* monoclinic ScNbS4 in No. 13: r2SCAN meta-GGA minimum optical phonon frequency ω_min at the Γ point (imaginary modes negative) 57.55 cm⁻¹